{"formula": "Ag3MnO4", "sg": "C2/c", "xc": "r²SCAN+U", "EFG tensor eigenvalue Vzz for Mn [×10²¹ V/m²]": 1.67, "Mn quadrupolar asymmetry parameter ηQ": 0.95, "unsigned quadrupole coupling constant (QCC) of Mn [MHz]": 13.3, "Mn NQR frequency ν_NQR (highest line) [MHz]": 3.55}
{"formula": "Hf-Pt-Pd compound Hf2PtPd", "sg": "No. 38", "xc": "DFT (PBEsol)", "electronic density of states near the Fermi level (within about 0.2 eV) [states/eV per atom]": 0.554, "Fermi-surface average of vF [10⁵ m/s]": 3.595, "Voigt–Reuss–Hill shear modulus [GPa]": 49.27, "Young's modulus (Voigt–Reuss–Hill average) [GPa]": 135.3, "free-carrier plasma energy averaged over all directions [eV]": 3.768, "bulk resistivity × MFP, directional mean [10⁻¹⁶ Ω m²]": 16.57}
{"formula": "barium yttrium gallium telluride (Ba2YGaTe5)", "sg": "No. 36", "xc": "DFT (r2SCAN)", "formation energy [eV per atom]": -1.55}
{"formula": "Ge7OsSi8S32", "sg": "No. 81", "xc": "r²SCANh", "theoretical VBM–CBM gap [eV]": 1.50}
{"formula": "GdSb5O12", "sg": "No. 166", "xc": "DFT (r2SCAN)", "magnetic polarization J [T]": 0.33}
{"formula": "Mn-Au-In compound MnAu8In2", "sg": "No. 71", "xc": "DFT (r2SCAN)", "unsigned on-site spin magnetic moment (Mn, w/ SOC) [Bohr magnetons]": 4.32, "total spin moment M_spin with spin–orbit coupling (SOC) [μB per formula unit]": 4.48}
{"formula": "potassium sodium aluminum oxide (K2NaAlO3)", "sg": "No. 67", "xc": "DFT (r2SCAN)", "energy above the ground-state hull [meV atom⁻¹]": 0.0, "crystal binding energy relative to isolated atoms [eV per atom]": 4.34, "ρ [g/cm³]": 2.75}
{"formula": "potassium barium indium iodide (KBa2InI6)", "sg": "No. 146", "xc": "r²SCAN+rVV10", "mean net atomic charge of K from Bader analysis [e]": 0.83, "mean net atomic charge of Ba from Bader analysis [e]": 1.52, "mean net atomic charge of In from Bader analysis [e]": 0.65, "mean net atomic charge of I from Bader analysis [e]": -0.75}